Computed values

Calculations on KLuO2 (#194) (at a pressure of 10 GPa) with r²SCAN yield a B0 of 139 GPa.

Calculations on Zr5PtZn4 (#123) with r²SCAN (remark: metallic, and in good metals electrons carry most of the heat) yield a Pugh's ratio B/G of 3.41, a longitudinal wave speed cL of 4.57 km/s, a transverse sound velocity of 2.10 km/s, an average acoustic velocity of 2.36 km/s, a Debye temperature (ΘD) of 267 K and a minimum lattice thermal conductivity κ_min of 0.70 W/m-K.

With vdW-DF-cx, we obtain for InGeTe3 (#162) a volumetric mass density of 6.11 g/cm³ and an E_compound − E_competing phases of 6 meV per atom.

With r2SCAN+rVV10, we obtain for Cs5AgBi2 (#166) a number of 6p electrons per bismuth atom in filled states of 4.6 and a DOS-weighted average of E − E_VBM over occupied Bi 6p states of -0.70 eV.

Calculations on Ba2MnGaS5 (#36) with r2SCAN+rVV10 yield a mean local plus induced spin moment per Mn atom of 4 μB.

With r²SCAN, we obtain for ZnInAlO4 (#63) an electron Fröhlich coupling constant of 1.49, an Eb (electron polaron) of 93 meV, a polaron mass for electrons of 0.37 m0, a valence-band Fröhlich constant of 3.90, a hole polaron binding energy of 260 meV and an effective LO phonon energy ħω_LO of 61 meV.

With HSE06, we obtain for Rb4CuAu3O8 (#8) (at a pressure of 0.5 GPa) (remark: doubtful: two programs disagree under PBEsol) a computed direct gap Eg,dir of 2.460 eV.

With r2SCAN+rVV10 and r2SCAN, we obtain for HgCd2S3 (#9) an effective LO phonon energy ħω_LO of 28 meV.